DFT results

Calculations on a calcium–zirconium defect pair (CaY–ZrY) in cubic Y₂O₃ [Ia3̄] with HSE06 (remark: shallow levels aren't counted) yield a highest stable charge of 1 e and a lowest stable charge of -2 e. With HSE06, we obtain for a hafnium–strontium defect pair (HfLa–SrLa) in hexagonal La₂O₃ [P3̄m1] (remark: shallow levels aren't counted) a highest stable charge of 1 e and a lowest stable charge of -2 e. Calculations on a gallium monovacancy (VGa) in InGaZnO₄ [P2/m] (modeled as an ordered alloy) with HSE06 (remark: the host may rearrange around v_Ga(0); v_Ga can rearrange into a lower defect; shallow levels aren't counted) yield a highest stable charge of 0 e. Calculations on a carbon–vacancy defect pair (CN–VN) in BN [F4̄3m] with HSE06 (remark: C_N–v_N can rearrange into a lower defect; shallow levels aren't counted) yield a highest stable charge of 2 e and a lowest stable charge of -2 e. Calculations on an aluminum–scandium defect pair (AlZr–ScZr) in monoclinic ZrO₂ with HSE06 (remark: the host may rearrange around Al_Zr–Sc_Zr(0); shallow levels aren't counted) yield a highest stable charge of 0 e. With HSE06, we obtain for Sc on Hf's site next to Zr on Hf's site in monoclinic HfO2 [P21/c] (remark: shallow levels aren't counted) a highest stable charge of 1 e and a lowest stable charge of -1 e. With HSE06, we obtain for a boron–magnesium defect pair (BSi–MgSi) in β-Si₃N₄ [P6₃/m] (remark: the host may rearrange around B_Si–Mg_Si(+1); shallow levels aren't counted) a highest stable charge of 1 e. Calculations on O vacancy in α-SnO [P4/nmm] with HSE06 (remark: shallow levels aren't counted) yield a highest stable charge of 2 e and a lowest stable charge of 0 e.